First-principles data

Co2Cu4Al (C2/m), -3% biaxial strain in the (001) plane by PBEsol -> magnetic moment per atom 0.00 Bohr magnetons per atom
amorphous germanium-antimony-tellurium-selenium (13 at.% Ge, 15 at.% Sb, 48 at.% Te and 24 at.% Se) by r²SCAN+rVV10 (remark: a learned potential made the glass) -> harmonic heat capacity at 500 K 0.228 J g⁻¹ K⁻¹, harmonic heat capacity at 600 K 0.229 J g⁻¹ K⁻¹